Computed values

CaLu3Se4 in Cmmm was studied in DFT (r2SCAN), where its unit-cell volume (16 atoms) equals 364.3 Å³.

Within DFT (LDA), BNPRu in P-6m2 (remark: doubtful: it relaxed to a cell whose proportions differ from the given one's by over 8%) is found to have a unit cell volume of 49.69 Å³, a number of atoms in the cell of 4 and a volume per atom of 12.42 Å³.

Within hybrid DFT (HSE06), Ru2WZn in P4/mmm is found to have a unit cell volume (4 atoms) of 56.33 Å³.

Within MACE-MPA-0 (machine-learned potential), Ge2NiPtSi2 in R-3m is found to have a unit cell volume (hexagonal axes, 18 atoms) of 293.3 Å³ and a volume per atom of 16.30 Å³.

Within EAM (force field), Al in Fm-3m is found to have a unit cell volume of 65.55 Å³ and a number of atoms in the cell of 4.

Within DFT (r2SCAN), perovskite CdO3Sn is found to have a unit-cell volume of 242.4 Å³ and a number of atoms in the cell of 20.

Ti8Co16Ga3Ge4C2 in Fmmm was studied in DFT (r2SCAN), where its cell volume V equals 1558 Å³ and its number of formula units Z equals 4.

Hg2LiO2Se2Tl in C2 was studied in hybrid DFT (HSE06), where its cell volume (Z = 2) equals 333.2 Å³ and its volume per atom equals 20.83 Å³.

Within RPBE, GeSiTa in I4mm is found to have a volume of the conventional unit cell (6 atoms) of 95.41 Å³.

Within r²SCAN+D3(BJ), SnIrPtO6 in Cm is found to have a unit cell volume (Z = 2) of 219.1 Å³.

Ta2Ga3Ge in Amm2 was studied in DFT (r2SCAN), where its unit-cell volume equals 192.7 Å³, its number of atoms in the cell equals 12 and its volume per atom equals 16.06 Å³.

Cu5Be2Si2BS10 in I-4 was studied in DFT (r2SCAN), where its unit-cell volume (Z = 4) equals 1283 Å³.

Within DFT (r2SCAN), AgMgPdZn in F-43m is found to have a cell volume V (Z = 4) of 249.0 Å³.

Within PET-OMAD-S (machine-learned potential), ScPdP in P-62m is found to have a cell volume (9 atoms) of 138.9 Å³ and a volume per atom of 15.44 Å³.

Within DFT (PBEsol), AsCuMg in P63mc is found to have a volume of the conventional unit cell of 115.7 Å³, a number of formula units Z of 2 and a volume per atom of 19.29 Å³.

Within DFT (r2SCAN), Ag3Ga11 in Cm is found to have a volume of the unit cell (Z = 2) of 532.0 Å³ and a volume per atom of 19.00 Å³.

Co2Mn13 in C2/m was studied in CHGNet 0.3.0 (machine-learned potential), where its cell volume V equals 319.6 Å³ and its number of atoms in the cell equals 30.

Within r²SCAN+rVV10, NpRa2S4 in Pbam is found to have a conventional cell volume of 433.0 Å³ and a number of atoms in the cell of 14.

Within DFT (r2SCAN), C3TiV2 in I4/mmm is found to have a volume of the unit cell of 111.5 Å³ and a number of formula units Z of 2.

Within DFT (r2SCAN), Bi5Hf2Ni2 in R3m is found to have a unit cell volume (hexagonal axes) of 732.5 Å³, a number of atoms in the cell of 27 and a volume per atom of 27.13 Å³.

O2Ti in P42/nmc was studied in RPBE, where its volume of the conventional unit cell (6 atoms) equals 64.71 Å³.

Within DFT (PBEsol), CsCl-type HgLa in Pm-3m is found to have a volume of the conventional unit cell (Z = 1) of 56.97 Å³.

AlGaP2O8 in C2 was studied in DFT (PBEsol), where its volume of the unit cell equals 352.4 Å³ and its number of formula units Z equals 2.

Be2SeS in I-42d was studied in DFT (r2SCAN), where its conventional cell volume (16 atoms) equals 252.0 Å³.